Calculated properties

We ran r2SCAN on Li4InO2 (C2/m) and found that its magnetic moment is 0.00 μB/formula unit.
When InTaCl$_3$ (R3, No. 146) is calculated with r2SCAN, the magnetic moment is 0.00 μB/formula unit.
When Ag$_2$ReCl$_6$ (Fm$\bar{3}$m, No. 225) is calculated with MVS (remark: other calculations of this phase find no net moment), the magnetic moment is 3.00 μB/formula unit.
When MnOs$_3$ (Pmma, No. 51) is calculated with r2SCAN, the magnetic moment is 0.00 μB/formula unit.
When YTh$_4$CdAs$_4$ (I4/m, No. 87) is calculated with r2SCAN, the magnetic moment is 0.00 μB/formula unit.
When PdLa$_6$I$_{10}$ (I4/mmm) is calculated with r2SCAN+rVV10, the magnetic moment is 0.14 μB/formula unit.
We ran HSEsol on MnCo$_2$Ga$_3$ (P4/mmm, No. 123) (remark: doubtful: the run may have ended in a false, metastable or unconverged electronic or spin state; other calculations of this phase find no net moment) and found that its magnetic moment is 3.61 μB/formula unit.
When Ca$_2$TiVO$_6$ (P4/mmm, No. 123) is calculated with WC (remark: doubtful; another spin order may be lower), the magnetic moment is 0.58 μB/formula unit.
We ran r2SCAN on BiSbCr$_2$O$_6$ (R3, No. 146) (remark: another spin order may be lower) and found that its magnetic moment is 6.0 μB/formula unit.
When SrGeSe2 (Pmc21) is calculated with r2SCAN+rVV10, the magnetic moment is 0.00 μB/formula unit.
We ran r2SCAN+U on alpha-BaV$_2$(P$_2$O$_7$)$_2$ and found that its magnetic moment is 2.00 μB/formula unit.
When Sr$_2$IrO$_4$ (I4/mmm, No. 139) is calculated with r2SCAN (remark: the magnetic order is undecided), the magnetic moment is 0.9 μB/formula unit.